Calculated properties

InB3Sb2As2 [Amm2], -4.5% biaxial strain in the (001) plane, other dimensions held by MACE-MPA-0 (machine-learned potential) -> minimum optical phonon frequency ω<sub>min</sub> at the Γ point (imaginary modes negative) 35.45 cm⁻¹
trigonal HfSSe<sub>7</sub>Sn<sub>3</sub> [P3m1, #156] by HSE06+D3(BJ) -> minimum optical phonon frequency ω<sub>min</sub> at the Γ point (imaginary modes negative) 18.62 cm⁻¹
tetragonal Co<sub>2</sub>GeRuSi<sub>2</sub> [P4mm, #99] by PET-OMat-S (machine-learned potential) -> minimum optical phonon frequency ω<sub>min</sub> at the Γ point (imaginary modes negative) 78.01 cm⁻¹
cubic BaNb<sub>2</sub>O<sub>6</sub>Sr [Fm-3m, #225] by AM05 -> minimum optical phonon frequency ω<sub>min</sub> at the Γ point (imaginary modes negative) 91.71 cm⁻¹
KYO2 [P63/mmc] by r2SCAN+D3(BJ)-ATM -> minimum optical phonon frequency ω<sub>min</sub> at the Γ point (imaginary modes negative) 55.04 cm⁻¹, average ε<sub>∞</sub> 3.349, polarization-averaged long-wavelength refractive index 1.830, birefringence (n<sub>e</sub> − n<sub>o</sub>) -0.133
SrAg2PbCl6 [R-3], at 1.5 GPa by r²SCAN -> minimum optical phonon frequency ω<sub>min</sub> at the Γ point (imaginary modes negative) 35.56 cm⁻¹, average ε<sub>∞</sub> 3.517, polarization-averaged long-wavelength refractive index 1.875, birefringence (n<sub>e</sub> − n<sub>o</sub>) 0.052
monoclinic Bi<sub>2</sub>NiPd<sub>8</sub>Pt [C2/m, #12] by r²SCAN -> minimum optical phonon frequency ω<sub>min</sub> at the Γ point (imaginary modes negative) 66.95 cm⁻¹
C10Br8N2 [P21/c], at 1 GPa by rVV10 -> minimum optical phonon frequency ω<sub>min</sub> at the Γ point (imaginary modes negative) 24.02 cm⁻¹
orthorhombic MnO<sub>3</sub>Sr<sub>2</sub> [Immm, #71], +1% strain along the [010] axis, no transverse cell relaxation by rigid-ion Morse (force field) (remark: doubtful: it relaxed to a cell whose proportions differ from the given one's by over 8%) -> minimum optical phonon frequency ω<sub>min</sub> at the Γ point (imaginary modes negative) -33.87 cm⁻¹
delafossite CuGaO2 [R-3m] by PET-OMat-S (machine-learned potential) -> minimum optical phonon frequency ω<sub>min</sub> at the Γ point (imaginary modes negative) 122.6 cm⁻¹
Mg3BN3 [P4/mmm] by PET-OMat-S (machine-learned potential) -> minimum optical phonon frequency ω<sub>min</sub> at the Γ point (imaginary modes negative) 147.2 cm⁻¹, κ<sub>l</sub>,avg (300 K) 13.06 W/m·K, phonon thermal conductivity perpendicular to the c-axis at 300 K 15.45 W/m·K, κ<sub>ph</sub> ∥ c at 300 K 8.266 W/m·K, directionally averaged lattice thermal conductivity at 300 K without isotope scattering 13.42 W/m·K
monoclinic BiNa<sub>2</sub>Se<sub>4</sub>Y [P2/m, #10], at the lattice parameters of Na<sub>2</sub>AcBiSe<sub>4</sub> by r²SCAN -> minimum optical phonon frequency ω<sub>min</sub> at the Γ point (imaginary modes negative) 27.91 cm⁻¹
Hf3Rh6Zn2Ga [Immm], at 15 GPa by PBEsol -> minimum optical phonon frequency ω<sub>min</sub> at the Γ point (imaginary modes negative) 88.73 cm⁻¹
GaBP2 [R3m], +2% biaxial strain in the (0001) plane by PBEsol -> minimum optical phonon frequency ω<sub>min</sub> at the Γ point (imaginary modes negative) 124.5 cm⁻¹, κ<sub>l</sub>,avg (300 K) 37.95 W/m·K, phonon thermal conductivity perpendicular to the c-axis at 300 K 37.56 W/m·K, κ<sub>ph</sub> ∥ c at 300 K 38.74 W/m·K, directionally averaged lattice thermal conductivity at 300 K without isotope scattering 40.63 W/m·K
cubic AgAl<sub>2</sub>Pd [Fm-3m, #225] by PBEsol -> minimum optical phonon frequency ω<sub>min</sub> at the Γ point (imaginary modes negative) 104.4 cm⁻¹, λ<sub>ep</sub> 0.344, electronic mean free path at T = 300 K 16.26 nm
orthorhombic nickel monosilicide [Pmmn, #59] by PET-MAD-S 1.6 (machine-learned potential) -> minimum optical phonon frequency ω<sub>min</sub> at the Γ point (imaginary modes negative) 181.8 cm⁻¹
RbCrS2 [R3m] by SevenNet-l3i5 (machine-learned potential) -> minimum optical phonon frequency ω<sub>min</sub> at the Γ point (imaginary modes negative) 77.36 cm⁻¹
tetragonal Al<sub>2</sub>SrTe<sub>4</sub> [I422, #97], (001) biaxial strain, ε = -0.75% by PBEsol -> minimum optical phonon frequency ω<sub>min</sub> at the Γ point (imaginary modes negative) 37.36 cm⁻¹, average ε<sub>∞</sub> 8.184, polarization-averaged long-wavelength refractive index 2.861
tetragonal AsCl<sub>5</sub>Fr<sub>2</sub> [I4mm, #107] by PBEsol -> minimum optical phonon frequency ω<sub>min</sub> at the Γ point (imaginary modes negative) 28.96 cm⁻¹, average ε<sub>∞</sub> 3.001, polarization-averaged long-wavelength refractive index 1.732
monoclinic MoSSe [Cm, #8], (100) biaxial strain, ε = +1.5% by CHGNet 0.3.0+D3(BJ) (machine-learned potential) -> minimum optical phonon frequency ω<sub>min</sub> at the Γ point (imaginary modes negative) 102.7 cm⁻¹
rhombohedral Al<sub>2</sub>BGa<sub>2</sub>P<sub>5</sub> [R3m, #160], at the lattice parameters of Ga<sub>2</sub>Al<sub>2</sub>BAs<sub>5</sub> by PBEsol -> minimum optical phonon frequency ω<sub>min</sub> at the Γ point (imaginary modes negative) 60.33 cm⁻¹
Zr4SiC2P [P-6m2] by PBEsol -> minimum optical phonon frequency ω<sub>min</sub> at the Γ point (imaginary modes negative) 99.62 cm⁻¹, basal-plane resistivity due to electron-phonon scattering at 300 K 30.17 μΩ cm, c-axis electron-phonon resistivity at 300 K 97.70 μΩ cm, λ<sub>ep</sub> 0.419, electronic mean free path at T = 300 K 5.415 nm
hexagonal AgAlZr [P-6m2, #187], uniaxial strain ε = -1.5% along [0001] by r²SCAN -> minimum optical phonon frequency ω<sub>min</sub> at the Γ point (imaginary modes negative) 110.4 cm⁻¹
rhombohedral F<sub>2</sub>La<sub>2</sub>OSe [R-3m, #166] by r²SCAN -> minimum optical phonon frequency ω<sub>min</sub> at the Γ point (imaginary modes negative) 54.75 cm⁻¹